Simulation summary

DFT-PBEsol gives La3Y2LuSe3S3 in Cm, monoclinic a conventional cell volume of 561.3 Å³ and a number of atoms in the cell of 24.

DFT (r2SCAN) predicts that La5Th3Ti4N14 in P4mm has a unit cell volume (26 atoms) of 389.0 Å³ and a volume per atom of 14.96 Å³.

DFT (r2SCAN) gives zinc-blende BeSe in F-43m, cubic a unit cell volume of 137.6 Å³ and a number of atoms in the cell of 8.

optB86b-vdW gives orthorhombic SiP a unit-cell volume of 986.4 Å³ and a number of atoms in the cell of 48.